First-principles data

Q: What does r2SCAN + SOC give for K<sub>2</sub>ZnSnBr<sub>6</sub> (space group R3, rhombohedral)?
A: The valence spin splitting is 11 meV and the conduction spin splitting is 0.00 meV.

Q: What does r2SCAN+U give for TlFeAlF<sub>6</sub> (space group C2, monoclinic)?
A: The net moment is 0.44 μB/atom.

Task: estimate the r²SCAN result for Pb<sub>2</sub>ReO<sub>5</sub> (space group P2/c, monoclinic).
Answer: hole mass (at 2° from a) 0.98 m_e, hole mass (at 2° from the normal to the ab plane) 2.5 m_e and hole mass (along b) 8.1 m_e

Q: What does r²SCAN give for Sc2Mo3Si4 (space group P21/c)?
A: The interband ε2 (0.5 eV) is 71, the interband ε2 (0.75 eV) is 37, the interband ε2 (1 eV) is 33, the interband ε2 (1.25 eV) is 29, the interband ε2 (1.5 eV) is 26 and the interband ε2 (2 eV) is 20.